At the GGA-PBEsol level, CdZnGeSe4 (I-4) shows a unit cell volume (Z = 2) of 345.7 Å³ and a volume per atom of 24.69 Å³.

At the GGA-PBEsol level, Hf3TiN (Pm-3m) shows a unit cell volume of 85.37 Å³ and a number of atoms in the cell of 5.

According to LDA, Nb3CrN3 (Immm) has a unit cell volume of 149.9 Å³ and a number of formula units Z of 2.

According to r²SCAN, CaAu4Ga2Sn (R-3m) has a unit cell volume (hexagonal axes, Z = 3) of 497.8 Å³.

According to PET-OMAD-S (machine-learned potential), InGeTe3 (P2_1/m) has a unit cell volume (10 atoms) of 296.1 Å³.

According to r²SCANh, Mg2CdZn2Se5 (Imm2) has a unit cell volume of 504.6 Å³, a number of formula units Z of 2 and a volume per atom of 25.23 Å³.

According to GGA-PBE, Cs6Ba3FeSb4 (P6_3/mmc) has a unit cell volume of 1255 Å³ and a number of atoms in the cell of 28.

At the rev-vdW-DF2 level, Sn3Se2Te (Cmc21) shows a unit cell volume of 824.9 Å³ and a number of formula units Z of 4.

According to r²SCAN, Zr2CoNi (Amm2) has a unit cell volume (Z = 2) of 131.1 Å³ and a volume per atom of 16.39 Å³.

According to optB86b-vdW, V5Ag (Cmmm) has a unit cell volume of 165.6 Å³, a number of formula units Z of 2 and a volume per atom of 13.80 Å³.

According to HSE06, CuIr7 (Fm-3m) has a unit cell volume (32 atoms) of 442.1 Å³.

According to GGA-PBEsol, Sc6IrCo (I4/mmm) has a unit cell volume of 319.6 Å³ and a number of formula units Z of 2.